Task: estimate the r2SCAN+SOC result for MoAl₂Cu (space group Pmmm, orthorhombic).
Answer: unit cell volume (Z = 1) 56.35 Å³ and volume per atom 14.09 Å³

Task: estimate the DFT (r2SCAN) result for Pt2AlTaO8 (space group Immm).
Answer: unit cell volume 255.6 Å³ and number of atoms in the cell 24

Task: estimate the SevenNet-l3i5 (machine-learned potential) result for Nb₃CrO₈ (space group Immm, orthorhombic).
Answer: volume of the conventional unit cell 292.3 Å³, number of formula units Z 2 and volume per atom 12.18 Å³

Task: estimate the DFT (PBEsol) result for ReMoO₆ (space group P4mm, tetragonal).
Answer: unit cell volume 108.1 Å³ and number of formula units Z 1

Q: What does DFT (r2SCAN) give for TlInSeI₆ (space group I4̄, tetragonal)?
A: The volume of the unit cell is 704.4 Å³ and the number of formula units Z is 2.

Q: What does DFT (r2SCAN) give for NiPt₆Ag (space group P4/mmm, tetragonal)?
A: The unit cell volume is 119.7 Å³ and the number of formula units Z is 1.

Task: estimate the DFT (PBEsol) result for SnGe₂S₃ (space group P3̄m1, trigonal).
Answer: cell volume V 126.0 Å³ and number of atoms in the cell 6

Task: estimate the r2SCAN+rVV10 result for Sc5Pd4Si6 (space group Immm).
Answer: cell volume (Z = 2) 494.1 Å³ and volume per atom 16.47 Å³

Q: What does r2SCAN+rVV10 give for rubidium orthovanadate (space group I4̄2m, tetragonal)?
A: The unit cell volume (Z = 2) is 328.0 Å³ and the volume per atom is 20.50 Å³.

Q: What does hybrid DFT (HSE06) give for Ru2Pt3 (space group R-3m)?
A: The volume of the conventional unit cell (hexagonal axes, 15 atoms) is 215.8 Å³.

Task: estimate the LAK result for magnesium silicon arsenide (space group Pna2₁, orthorhombic).
Answer: unit cell volume 385.6 Å³, number of atoms in the cell 16 and volume per atom 24.10 Å³

Q: What does DFT (PBEsol) give for 27R-silicon carbide (space group R3m, rhombohedral)?
A: The unit cell volume (hexagonal axes, Z = 27) is 557.8 Å³.

Q: What does DFT (PBEsol) give for strontium phosphide (space group P3̄m1, trigonal)?
A: The volume of the conventional unit cell (Z = 1) is 147.2 Å³.

Task: estimate the PET-MAD-S 1.6 (machine-learned potential) result for fcc potassium.
Answer: volume of the unit cell 306.7 Å³ and number of atoms in the cell 4

Q: What does r2SCAN+D3(BJ) give for zirconium trisulfide (space group P2₁/m, monoclinic)?
A: The volume of the conventional unit cell is 166.2 Å³, the number of atoms in the cell is 8 and the volume per atom is 20.77 Å³.

Task: estimate the PET-MAD-S 1.6+D3(BJ) (machine-learned potential) result for Cs₂MgI₄ (space group P2₁/m, monoclinic).
Answer: unit cell volume (Z = 2) 657.3 Å³

Task: estimate the DFT (PBEsol) result for Li2SrAg2 (space group P4/mmm).
Answer: unit cell volume (5 atoms) 112.3 Å³ and volume per atom 22.47 Å³

Task: estimate the DFT (PBEsol) result for Sc₂PAs (space group R3̄m, rhombohedral).
Answer: cell volume (hexagonal axes) 227.7 Å³, number of atoms in the cell 12 and volume per atom 18.98 Å³

Q: What does DFT (r2SCAN) give for ZrPtAl (space group P63/mmc)?
A: The unit cell volume (Z = 2) is 103.4 Å³.

Q: What does PET-OMAD-S+D3(BJ) (machine-learned potential) give for Ga₃Al₂P₅ (space group R3m, rhombohedral)?
A: The unit-cell volume (hexagonal axes) is 591.5 Å³ and the number of formula units Z is 3.

Q: What does DFT (PBEsol) give for Co₄ZnIn₃ (space group P4/mmm, tetragonal)?
A: The cell volume is 109.6 Å³, the number of atoms in the cell is 8 and the volume per atom is 13.70 Å³.

Q: What does MACE-MPA-0 (machine-learned potential) give for La₂Ni₈InGa (space group P6̄m2, hexagonal)?
A: The unit cell volume is 187.7 Å³ and the number of atoms in the cell is 12.

Q: What does DFT (r2SCAN) give for magnesium iron hydride (space group Fm3̄m, cubic)?
A: The volume of the unit cell is 257.0 Å³ and the number of atoms in the cell is 36.

Q: What does DFT (r2SCAN) give for SrMg(CO₃)₂ (space group R3̄c, rhombohedral)?
A: The unit cell volume (hexagonal axes) is 688.8 Å³, the number of atoms in the cell is 60 and the volume per atom is 11.48 Å³.